Computed values

We ran MACE-MPA-0 (machine-learned potential) on TaRh3 [P63/mmc] and found that its volume of the unit cell is 118.1 Å³, its number of formula units Z is 2 and its volume per atom is 14.76 Å³.
We ran RPBE on FePtPd6 [P4/mmm] and found that its unit cell volume is 123.1 Å³ and its number of formula units Z is 1.
We ran vdW-DF3-opt2 on triclinic Hg₇InS₆Cl₅ [P1̄, #2] and found that its cell volume V (38 atoms) is 967.5 Å³ and its volume per atom is 25.46 Å³.
When Al2GeS [I-42d] is calculated with DFT (PBEsol), the unit cell volume (Z = 4) is 350.9 Å³.
We ran DFT (r2SCAN) on orthorhombic Li₁₁MoTc₉O₄₀ [Amm2, #38] and found that its conventional cell volume (122 atoms) is 1582 Å³ and its volume per atom is 12.97 Å³.
We ran DFT (r2SCAN) on Mg14CoZn [Amm2] and found that its cell volume V is 668.5 Å³ and its number of atoms in the cell is 32.
We ran DFT (r2SCAN) on monoclinic Sr₂ScPaO₆ [P2₁/c, #14] and found that its volume of the unit cell is 291.2 Å³ and its number of atoms in the cell is 20.
When rhombohedral Sn₃Ge₇Pb₆ [R3m, #160] is calculated with MACE-MPA-0 (machine-learned potential), the unit cell volume (hexagonal axes) is 1559 Å³ and the number of formula units Z is 3.
We ran r2SCAN+D3 on FeB-type titanium monosilicide and found that its volume of the unit cell is 115.7 Å³, its number of formula units Z is 4 and its volume per atom is 14.46 Å³.
When monoclinic InAlS₂ [C2/m, #12] is calculated with r2SCAN+rVV10, the unit cell volume is 396.4 Å³ and the number of formula units Z is 4.
We ran PBE+D3(BJ) on trigonal zirconium diselenide (ZrSe₂) [P3̄m1, #164] and found that its volume of the conventional unit cell is 72.95 Å³, its number of atoms in the cell is 3 and its volume per atom is 24.32 Å³.
We ran PBE+U on tetragonal Cs₂CaV₄O₁₂ [P4/mmm, #123] and found that its unit cell volume (19 atoms) is 352.4 Å³.